VThO₄Cl (C2/m)
functional: r2SCAN shifted to the HSE06 gap
refractive index nb at 589 nm: 1.95
RI at 589 nm (3° from the c axis): 2.10
refractive index at 589 nm nearly normal to the bc plane: 2.13

ZnInScSe₃ (Cmcm), +2% biaxial strain in the (010) plane
functional: DFT (r2SCAN)
computed Eg (direct): 1.444 eV

CaSr₂SbO₆ (C2/m)
functional: hybrid DFT (HSE06)
max abs(m) in O atomic spheres: 0.26 Bohr magnetons

MgCd3S2Te2 (Cm)
functional: hybrid DFT (HSE06)
computed bandgap energy: 1.72 eV

cubic RuSi(100)/cubic Ge(111) interface
functional: r2SCAN+rVV10 with HSE06 band edges
hole barrier from RuSi into Ge: 0.01 eV
electron barrier from Ge into RuSi: 0.04 eV

thulium nickel borocarbide (I4/mmm)
functional: DFT (r2SCAN)
n(C 2p) per atom summed over filled states: 3.4
centroid of the occupied C 2p PDOS (EF = 0): -5.18 eV

yttrium dodecaboride (Fm3̄m), at 600 K
functional: DFT (r2SCAN)
3rd-order/2nd-order force ratio in percent for thermal displacements with classical statistics: 19
four-phonon percentage of the total scattering rate of heat-carrying phonons: 5
tunnelling contribution as a percentage of thermal conductivity: 9

PtY₂Si₂ (C2/m)
functional: DFT (r2SCAN)
magnetic ordering temperature in the mean-field approximation: 196 K
Curie–Weiss temperature: 196 K
magnon bandwidth: 290 meV